Simulation summary

Crystal & Space group & System & Functional & Remark & Result \\
\hline
delafossite silver aluminate & R$\bar{3}$m & Ag vacancy hopping, ion charge: 1, path: the easiest & r2SCAN on a learned potential's paths & - & activation energy for migration 0.65 eV \\
magnesium oxide & - & interstitial B (B$_{i}$) diffusion, 3+ charge state & DFT-HSE06 & this method missed its lab check & energy barrier for migration in three dimensions 2.60 eV \\
hexagonal boron nitride & - & interstitial Na (Na$_{i}$) diffusion, 1+ charge state & DFT-HSE06 & this method missed its lab check & E$_{m}$ in the (0 0 1) plane 0.37 eV \\
bixbyite yttrium oxide & - & interstitial Zn (Zn$_{i}$) diffusion, 2+ charge state & DFT-HSE06 & this method missed its lab check & energy barrier for migration in three dimensions 0.81 eV \\
zinc-blende boron arsenide & - & interstitial Hf (Hf$_{i}$) diffusion, neutral charge state & RPA+ on HSE06's orbitals & this method missed its lab check & energy barrier for migration in three dimensions 2.34 eV \\
polar orthorhombic hafnium oxide & - & migration of the La$_{Hf}$–V$_{Hf}$ pair, 5- charge state & DFT-r2SCAN & The r2SCAN search in 96 sites also met a path whose top is at only about 2.7 eV & E$_{m}$ in the (0 1 0) plane 3.16 eV; maximum saddle-point energy of jumps in which the solute moves 2.93 eV; activation barrier for 3D migration (upper bound) 4.43 eV \\
θ-alumina & - & interstitial N (N$_{i}$) diffusion, 1- charge state & DFT-r2SCAN & - & energy barrier for migration along [0 1 0] 0.91 eV; upper-bound migration barrier for 2D percolation within the (2 0 $\bar{1}$) plane 2.69 eV; activation barrier for 3D migration (upper bound) 2.98 eV \\
tetragonal Zn$_{5}$V$_{4}$ & I4/mmm & interstitial Zn (Zn$_{i}$) diffusion, path: the easiest & r2SCAN on a learned potential's paths & - & activation energy for migration 0.03 eV \\